According to r2SCAN, MgIn2SnO6 (R3) has a unit-cell volume (hexagonal axes) of 358.2 Å³ and a number of atoms in the cell of 30.
At the rigid-ion Morse (force field) level, BaCaO6Zr2 (Imm2) shows a unit-cell volume of 280.7 Å³ and a number of formula units Z of 2.
According to RPBE, beta-cristobalite SiO2 (I-42d) has a unit-cell volume (Z = 4) of 176.6 Å³.
At the HSEsol level, Ni2TiZn (P4/mmm) shows a unit-cell volume of 48.90 Å³, a number of formula units Z of 1 and a volume per atom of 12.22 Å³.